Task: estimate the r2SCAN+rVV10 result for monoclinic VTe4Br (C2/c, No. 15).
Answer: E_above_hull 138 meV per atom, cohesive energy E_c 3.06 eV atom⁻¹, density ρ 6.08 g/cm^3 and energy of formation including the spin-orbit interaction -0.314 eV atom⁻¹

Q: What does r2SCAN with spin–orbit coupling give for n-type conduction in sillimanite (Al2SiO5)?
A: The maximum power factor per unit relaxation time (PF/τ) at 300 K is 2.7 ×10¹⁰ W/(m K² s), the maximum power factor per unit relaxation time (PF/τ) at 600 K is 7.6 ×10¹⁰ W/(m K² s) and the maximum power factor per unit relaxation time (PF/τ) at 900 K is 14 ×10¹⁰ W/(m K² s).

Task: estimate the r²SCAN result for tetragonal CeRh2P2(100) (P4/nmm, No. 129) (outermost layer CeRh2P2, subsurface CeRh2P2).
Answer: azimuthally averaged tensile surface stress 2.1 N/m

Q: What does HSE give for Rb2ReF7 (C2/c)?
A: The computed minimum vertical gap between the valence and conduction bands is 3.66 eV.

Q: What does HSE give for a W substitutional on Hf in ordered Hf0.5Zr0.5O2 (Pc, No. 7) (an ordered alloy) (remark: shallow levels aren't counted)?
A: The most positive stable net charge is 2 e.

Q: What does r²SCAN give for triclinic Zn2(HPO3)2·5H2O (P-1, No. 2)?
A: The shear modulus is 11.8 GPa, the tensile modulus is 30.8 GPa, the Poisson's ratio σ is 0.31, the density ρ is 2.38 g/cm^3, the bulk modulus (K) is 24.9 GPa and the universal anisotropy index A^U is 1.6.

Task: estimate the r2SCAN+rVV10 result for orthorhombic CsAgCl2 (Cmcm, No. 63).
Answer: C11 31.7 GPa, C12 22.9 GPa, C13 18.8 GPa, C22 43.6 GPa, C23 16.8 GPa and C33 40.1 GPa

Task: estimate the r²SCAN result for tetragonal NiPt9In2 (P4/mmm, No. 123).
Answer: Fermi-level density of states g(E_F) in the presence of SOC 0.88 per eV per atom

Q: What does r²SCAN give for tetragonal BaPd2In2 (I4/mmm, No. 139)?
A: The average net Bader charge per Ba atom is 1.32 e, the average net Bader charge per Pd atom is -0.80 e and the average net Bader charge per In atom is 0.14 e.

Task: estimate the HSE result for orthorhombic YRhIn2 (Cmcm, No. 63) (+0.8% biaxial strain in the (100) plane) (remark: without LO-TO splitting).
Answer: top zone-centre optical mode 177 cm-1

Q: What does r²SCAN give for orthorhombic Rb7Au5O2 (Immm, No. 71) (remark: without LO-TO splitting)?
A: The top zone-centre optical mode is 576 cm-1.

Task: estimate the r2SCAN+rVV10 result for Rb2Te5 (C2/m).
Answer: n-type DOS effective mass 1.1 m_e, N_C (300 K) 2.8e+19 cm^-3, energy separation between the two lowest conduction bands 0.56 eV, hole mass 0.36 m_e, valence band DOS mass 0.41 m_e and N_v at 300 K 6.7e+18 cm^-3